Computed values

According to DFT-r2SCAN, Pd<sub>3</sub>Ge (palladium germanide) [Pm-3m] has an unscreened Drude plasma frequency ħω_p of 1.68 eV, an energy of the lowest-lying plasmon of 14.86 eV, a plasmonic figure of merit −ε′/ε″ at 633 nm of 0.06, a solar absorptance at zero transmittance of 36 %, a daylight transmission at 10 nm thickness of 10 % and a ⟨ε<sub>2</sub>^inter⟩ (800–2500 nm) of 39.
At the DFT-r2SCAN level, ScPd<sub>2</sub>Si<sub>3</sub> (scandium palladium silicide) [C2/m] shows an unscreened Drude plasma frequency ħω_p of 3.88 eV, a minimum principal-axis bare plasma energy ħω_p,min of 2.81 eV, an energy of the lowest-lying plasmon of 17.83 eV, a solar absorptance at zero transmittance of 45 %, a daylight transmission at 10 nm thickness of 26 % and a width of the hyperbolic region of 0.00 eV.
At the DFT-r2SCAN level, CaFeCoC<sub>2</sub> (calcium iron cobalt carbide) [I-4m2] shows an unscreened Drude plasma frequency ħω_p of 3.71 eV, a minimum principal-axis bare plasma energy ħω_p,min of 3.20 eV, an energy of the lowest-lying plasmon of 11.89 eV, a solar absorptance at zero transmittance of 54 %, a daylight transmission at 10 nm thickness of 31 % and a width of the hyperbolic region of 0.00 eV.
According to DFT-r2SCAN, Ca<sub>2</sub>SnSbN [P4/mmm] has an unscreened Drude plasma frequency ħω_p of 3.83 eV, a minimum principal-axis bare plasma energy ħω_p,min of 3.69 eV, an energy of the lowest-lying plasmon of 13.69 eV, a plasmonic figure of merit −ε′/ε″ at 633 nm of 0.00, a solar absorptance at zero transmittance of 45 % and a daylight transmission at 10 nm thickness of 31 %.
At the DFT-r2SCAN level, Hf<sub>2</sub>ZrIrAu<sub>2</sub>Ga<sub>3</sub> [Amm2] shows an unscreened Drude plasma frequency ħω_p of 2.77 eV, a minimum principal-axis bare plasma energy ħω_p,min of 2.01 eV, an energy of the lowest-lying plasmon of 14.84 eV, a solar absorptance at zero transmittance of 48 %, a daylight transmission at 10 nm thickness of 24 % and a width of the hyperbolic region of 0.00 eV.
At the DFT-r2SCAN level, Ta2Nb2Ru [I4/mmm] shows an unscreened Drude plasma frequency ħω_p of 5.65 eV, a minimum principal-axis bare plasma energy ħω_p,min of 3.94 eV, an energy of the lowest-lying plasmon of 22.35 eV, a plasmonic figure of merit −ε′/ε″ at 633 nm of 0.23, a solar absorptance at zero transmittance of 34 % and a daylight transmission at 10 nm thickness of 16 %.
At the DFT-r2SCAN level, intermetallic Pt<sub>3</sub>CuAu<sub>2</sub> [P-3m1] shows an unscreened Drude plasma frequency ħω_p of 6.89 eV, a minimum principal-axis bare plasma energy ħω_p,min of 5.78 eV, a plasmonic figure of merit −ε′/ε″ at 633 nm of 0.65, a solar absorptance at zero transmittance of 29 %, a daylight transmission at 10 nm thickness of 24 % and a width of the hyperbolic region of 0.00 eV.
At the DFT-r2SCAN level, Sc<sub>5</sub>Ni<sub>2</sub>Si (scandium nickel silicide) [I4/mcm] shows an unscreened Drude plasma frequency ħω_p of 2.17 eV, a minimum principal-axis bare plasma energy ħω_p,min of 1.99 eV, an energy of the lowest-lying plasmon of 13.80 eV, a plasmonic figure of merit −ε′/ε″ at 633 nm of 0.19, a solar absorptance at zero transmittance of 43 % and a daylight transmission at 10 nm thickness of 30 %.
According to DFT-r2SCAN, intermetallic CoIr<sub>3</sub> [Pmm2] has an unscreened Drude plasma frequency ħω_p of 6.22 eV, a minimum principal-axis bare plasma energy ħω_p,min of 5.76 eV, a plasmonic figure of merit −ε′/ε″ at 633 nm of 0.27, a solar absorptance at zero transmittance of 29 %, a daylight transmission at 10 nm thickness of 10 % and a width of the hyperbolic region of 0.00 eV.
At the DFT-r2SCAN level, intermetallic Sr<sub>2</sub>Ca<sub>6</sub>Pt [Fm-3m] shows an unscreened Drude plasma frequency ħω_p of 2.93 eV, an energy of the lowest-lying plasmon of 4.37 eV, an energy width of the transparent range above the plasmon of 0.00 eV, a plasmonic figure of merit −ε′/ε″ at 633 nm of 1.2, a solar absorptance at zero transmittance of 32 % and a daylight transmission at 10 nm thickness of 58 %.
At the DFT-r2SCAN level, LaAu2Al [R-3m] shows an unscreened Drude plasma frequency ħω_p of 5.30 eV, a minimum principal-axis bare plasma energy ħω_p,min of 3.47 eV, an energy of the lowest-lying plasmon of 12.38 eV, a plasmonic figure of merit −ε′/ε″ at 633 nm of 0.46, a solar absorptance at zero transmittance of 36 % and a daylight transmission at 10 nm thickness of 42 %.
At the DFT-r2SCAN level, intermetallic MgHf<sub>12</sub>In<sub>3</sub> [P4/mmm] shows an unscreened Drude plasma frequency ħω_p of 2.72 eV, a minimum principal-axis bare plasma energy ħω_p,min of 2.66 eV, an energy of the lowest-lying plasmon of 14.36 eV, a plasmonic figure of merit −ε′/ε″ at 633 nm of 0.22, a solar absorptance at zero transmittance of 38 % and a daylight transmission at 10 nm thickness of 22 %.